Calculated properties

We ran DFT-r2SCAN on HfRh2Au (Fm-3m, #225) and found that its cell volume V (16 atoms) is 257.8 Å³.
When Ce3Pu2O9 (I-4m2, #119) is calculated with r2SCAN+U, the unit cell volume (Z = 2) is 409.6 Å³.
When Ti2Ag (Cmmm, #65) is calculated with DFT-PBEsol, the cell volume (Z = 4) is 197.4 Å³ and the volume per atom is 16.45 Å³.
When LiGa2VN4 (Pmn21) is calculated with DFT-PBEsol, the unit cell volume (Z = 2) is 178.7 Å³ and the volume per atom is 11.17 Å³.